DFT results

crystal	symmetry	functional	volume of the conventional unit cell (Z = 4) [Å³]
Ga2 Li1 Pt1	#225	GGA-PBEsol	225.3